Simulation summary

With HSE06, we obtain for alpha-PbO2-type SnO2 (Pbcn, orthorhombic) a net moment of 0.00 μB per atom.